First-principles data

According to r²SCAN+rVV10, C12H12Cl2N2O4S (P-1) has a H–N nearest-neighbor distance of 1.04 angstrom, a C–H nearest-neighbor distance of 1.08 angstrom, a first-neighbor distance r(C–C) of 1.38 angstrom, an O–S nearest-neighbor distance of 1.46 angstrom and a C–Cl nearest-neighbor distance of 1.72 angstrom.
At the r2SCAN level, Fe2Mo Laves phase shows a first-neighbor distance r(Fe–Fe) of 2.36 angstrom and a Mo–Fe nearest-neighbor distance of 2.79 angstrom.
At the r2SCAN level, Ti4IrIn (C2/m) shows a Ti–Ir nearest-neighbor distance of 2.68 angstrom and a Ti–In nearest-neighbor distance of 2.85 angstrom.
At the r2SCAN level, CaGa2Rh4Si (R-3m) shows a Rh–Si nearest-neighbor distance of 2.30 angstrom, a Rh–Ga nearest-neighbor distance of 2.49 angstrom and a Ca–Rh nearest-neighbor distance of 2.94 angstrom.
At the r2SCAN level, Mn12P7Tm2 (P-6) shows a Mn–P nearest-neighbor distance of 2.30 angstrom and a Tm–P nearest-neighbor distance of 2.84 angstrom.
At the r2SCAN level, AlGaGeMg (R3m) shows a Ga–Ge nearest-neighbor distance of 2.52 angstrom, an Al–Ge nearest-neighbor distance of 2.59 angstrom and a Mg–Ga nearest-neighbor distance of 2.85 angstrom.
According to r2SCAN, La2O4SeSi (Pbcm) has a Si–O nearest-neighbor distance of 1.63 angstrom, a La–O nearest-neighbor distance of 2.51 angstrom and a La–Se nearest-neighbor distance of 3.05 angstrom.
According to r2SCAN, LaAu2Ge3 (I4/mmm) has a first-neighbor distance r(Ge–Ge) of 2.47 angstrom, an Au–Ge nearest-neighbor distance of 2.51 angstrom and a La–Ge nearest-neighbor distance of 3.34 angstrom.
At the r2SCAN level, Cr2HfMgS6 (R3) shows a Cr–S nearest-neighbor distance of 2.41 angstrom, a Hf–S nearest-neighbor distance of 2.50 angstrom and a Mg–S nearest-neighbor distance of 2.50 angstrom.
At the r2SCAN level, Ca3Al2Ge2 (C2/m) shows an Al–Ge nearest-neighbor distance of 2.50 angstrom, a Ca–Ge nearest-neighbor distance of 3.05 angstrom and a Ca–Al nearest-neighbor distance of 3.16 angstrom.
According to r2SCAN, BiC2NaO6 (Pmc21) has a C–O nearest-neighbor distance of 1.28 angstrom, a Bi–O nearest-neighbor distance of 2.23 angstrom and a Na–O nearest-neighbor distance of 2.31 angstrom.
According to r2SCAN, Ag8Mg2Sc (C2/m) has a Mg–Ag nearest-neighbor distance of 2.86 angstrom and a Sc–Ag nearest-neighbor distance of 2.91 angstrom.